## cubic Y$_2$Ni$_2$O$_7$ [Fd-3m]
r2SCAN+U results
highest polar LO phonon frequency: 637 1/cm

## trigonal Cs$_2$Sn(NH$_2$)$_6$ [P-3]
r2SCAN and r2SCAN+rVV10 results
highest polar LO phonon frequency: 3512 1/cm

## Ca2HfRuO6 [P21/c]
PBEsol+U results
highest polar LO phonon frequency: 728 1/cm

## rhombohedral Na$_3$VO$_4$·3H$_2$O [R3]
r2SCAN results
highest polar LO phonon frequency: 3333 1/cm

## 2H-LiNbS$_2$
r2SCAN results
highest polar LO phonon frequency: 458 1/cm

## tetragonal MgHg$_4$S$_5$ [I-4m2]
r2SCAN and r2SCAN+rVV10 results
highest polar LO phonon frequency: 368 1/cm

## cubic Ca$_2$NH (calcium nitride hydride) [Fd-3m]
r2SCAN results
highest polar LO phonon frequency: 839 1/cm

## niobium trisulfide-I
r2SCAN and r2SCAN+rVV10 results
highest polar LO phonon frequency: 581 1/cm

## tetragonal CsCd$_4$As$_3$ [P4/mmm]
r2SCAN and r2SCAN+rVV10 results
highest polar LO phonon frequency: 191 1/cm

## trigonal SrTaSbO$_6$ [P-31c]
r2SCAN results
highest polar LO phonon frequency: 703 1/cm

## triclinic LaSe$_2$F [P-1]
r2SCAN results
highest polar LO phonon frequency: 357 1/cm

## tetragonal CsRb$_2$PdF$_5$ [P4/mbm]
r2SCAN results
highest polar LO phonon frequency: 564 1/cm

## orthorhombic LiSbO$_3$ (lithium antimonate) [Pnna]
r2SCAN results
highest polar LO phonon frequency: 792 1/cm

## tetragonal Mg$_6$ZnVO$_8$ [P4/mmm]
r2SCAN+U and HSE06 results
highest polar LO phonon frequency: 708 1/cm

## tetragonal Cs$_4$Mn$_2$PdF$_{12}$ [I4$_1$/amd]
r2SCAN+U and HSE06 results
highest polar LO phonon frequency: 647 1/cm

## SbAsSe3 [Pnma]
r2SCAN and r2SCAN+rVV10 results
highest polar LO phonon frequency: 241 1/cm

## Na8SnSi6O18 [R-3m]
r2SCAN results
highest polar LO phonon frequency: 1182 1/cm

## rhombohedral BiScO$_3$ (bismuth scandate) [R3m]
r2SCAN results
highest polar LO phonon frequency: 671 1/cm

## Mg4NF5 [C2/m]
r2SCAN results
highest polar LO phonon frequency: 707 1/cm

## rock-salt calcium telluride [Fm-3m]
r2SCAN and r2SCAN+rVV10 results
highest polar LO phonon frequency: 224 1/cm

## Sr2Sn [Pnma]
r2SCAN results
highest polar LO phonon frequency: 148 1/cm

## monoclinic Ca$_2$Ga$_2$GeO$_7$ [P2$_1$]
r2SCAN results
highest polar LO phonon frequency: 849 1/cm

## tetragonal RbCuF$_3$ (rubidium copper trifluoride) [I4/mcm]
r2SCAN and HSE06 results
highest polar LO phonon frequency: 542 1/cm

## triclinic Bi$_2$AlSe$_2$BrCl$_4$ [P-1]
r2SCAN and r2SCAN+rVV10 results
highest polar LO phonon frequency: 541 1/cm